Simulation summary

Q: What does GGA-PBEsol give for TaTi2Cr4Mo (space group Pmmm)?
A: The bulk elastic modulus is 211 GPa.

Q: What does r²SCAN give for Pd2CuAg6 (space group C2/m)?
A: The bulk elastic modulus is 123 GPa.

Task: estimate the r²SCAN result for Na3Li3Al2F12 garnet.
Answer: bulk elastic modulus 53 GPa

Task: estimate the PET-OMAD-S (machine-learned potential) result for Zr2V3Ir (space group P63/mmc).
Answer: bulk elastic modulus 157 GPa